Simulation summary

## Nb<sub>2</sub>Pd<sub>4</sub>Au<sub>3</sub> (space group C2/m)
r²SCAN results
elastic modulus c<sub>11</sub>: 305 GPa
elastic modulus c<sub>12</sub>: 174 GPa
elastic modulus c<sub>13</sub>: 134 GPa
elastic modulus c<sub>22</sub>: 261 GPa
elastic modulus c<sub>23</sub>: 175 GPa
elastic modulus c<sub>33</sub>: 268 GPa